EuYbSn intermetallic (space group P6<sub>3</sub>/mmc) by r2SCAN -> magnitude of the Eu spin magnetic moment with spin-orbit coupling 7.03 Bohr magnetons, total spin magnetization with SOC 7.10 μB per formula unit
Ra<sub>2</sub>V<sub>3</sub>HP<sub>6</sub>O<sub>22</sub> (space group P-1) by r²SCAN+U -> magnitude of the V spin magnetic moment with spin-orbit coupling 1.53 Bohr magnetons, total spin magnetization with SOC 6.00 μB per formula unit
LiTlPuCl<sub>6</sub> (lithium thallium plutonium chloride) (space group P-31c) by r²SCAN+U -> magnitude of the Pu spin magnetic moment with spin-orbit coupling 3.69 Bohr magnetons, total spin magnetization with SOC 3.86 μB per formula unit
Co7Ir (space group Fm-3m) by r2SCAN -> magnitude of the Co spin magnetic moment with spin-orbit coupling 2.01 Bohr magnetons, magnitude of the Ir spin magnetic moment with spin-orbit coupling 0.80 Bohr magnetons, total spin magnetization with SOC 14.20 μB per formula unit
Ba<sub>3</sub>CePu<sub>2</sub>O<sub>9</sub> (barium cerium plutonium oxide) (space group P-3m1) by r²SCAN+U -> magnitude of the Pu spin magnetic moment with spin-orbit coupling 3.35 Bohr magnetons
PuSn<sub>2</sub>Sb (plutonium tin antimonide) (space group P4/mmm) by r²SCAN+rVV10 -> magnitude of the Pu spin magnetic moment with spin-orbit coupling 4.97 Bohr magnetons
NbMn<sub>4</sub>Pt<sub>15</sub> intermetallic (space group P4/mmm) by r2SCAN -> magnitude of the Mn spin magnetic moment with spin-orbit coupling 4.09 Bohr magnetons, total spin magnetization with SOC 18.61 μB per formula unit
Mn<sub>2</sub>Co<sub>2</sub>Ir<sub>2</sub>GaSi (space group P-4m2) by r2SCAN -> magnitude of the Co spin magnetic moment with spin-orbit coupling 1.35 Bohr magnetons, total spin magnetization with SOC 9.14 μB per formula unit